Computed values

Th2BaS5 (P21/c, No. 14) by r2SCAN+rVV10 => field gradient Vzz (Ba) 7.64 ×10²¹ V/m², field gradient's asymmetry (Ba) 0.23, quadrupole coupling size (Ba) 43.6 MHz, highest NQR line (Ba) 22.0 MHz
Fm-3m Ag(111) on F-43m BeSe(111)A, fit 3 by r2SCAN+rVV10 (remark: this method failed a lab check: work of separation) => work of separation 0.660 J/m²
Zn4Ag3F12 (Im-3, No. 204) by r²SCAN => bulk modulus 101 GPa
Rh5CuAl4 (P4/mmm) by SCAN => density of states within about 0.2 eV of the Fermi level 0.279 states/eV per atom
Au2As (Fm-3m, No. 225) by HSE => volume 20.1 Å³/atom
AlNi2Y2 (Cmmm, No. 65) by r²SCAN => unscreened plasma energy of free electrons 4.43 eV, least unscreened plasma energy over polarisations 3.00 eV, lowest plasmon 13.49 eV, plasmonic quality −ε1/ε2 at 633 nm 0.35, sunlight absorbed by an opaque piece 39 %, daylight through a 10 nm film 27 %
LaTaN3 (Cm), at 600 K by r²SCAN => frequency below which heat is carried in 100 nm grains (50%) 76 cm-1, frequency below which heat is carried in 100 nm grains (90%) 339 cm-1
W2O5 (Cm, No. 8) by r2SCAN+U => largest atomic moment 1.22 μB, magnetisation 0.00 T, lead of parallel spins over the best other order -27 meV per magnetic atom
La3MoO7 (P212121) by r2SCAN+U and HSE06 => elastic constant (C44) 82.0 GPa, elastic constant (C55) 63.8 GPa, elastic constant (C66) 49.7 GPa
KBe2B3O7 (C2/c), electrons by HSE06 + spin-orbit coupling => highest power factor over relaxation time (300 K) 3.3 ×10¹⁰ W/(m K² s), highest power factor over relaxation time (600 K) 9.0 ×10¹⁰ W/(m K² s), highest power factor over relaxation time (900 K) 16 ×10¹⁰ W/(m K² s)
LaHI2 (P63/mmc) by rev-vdW-DF2 => volume 29.6 Å³/atom
Ga2CoCa2 (C2/m, No. 12) by r²SCAN => volume 21.8 Å³/atom
Mg2NaCsSb2 (P4mm, No. 99) by M05-2X => calculated smallest direct gap 3.475 eV
NpK5O5 (C2, No. 5) by r²SCAN => volume 19.9 Å³/atom
Ga3RhMg3 (C2/m, No. 12) by r²SCAN (remark: metallic, and in good metals electrons carry most of the heat) => bulk over shear modulus 2.51, longitudinal sound speed 4.33 km/s, transverse sound speed 2.21 km/s, mean sound speed 2.47 km/s, Debye temperature 280 K, minimum lattice thermal conductivity 0.70 W/(m K)
CsFeS2O8 (P-3, No. 147) by r2SCAN+U shifted to the HSE06 gap => refractive index at long wavelengths 1.68, electronic permittivity 2.81, refractive index at 589 nm 1.72, birefringence at long wavelengths 0.001, birefringence at 589 nm 0.003, Abbe number 21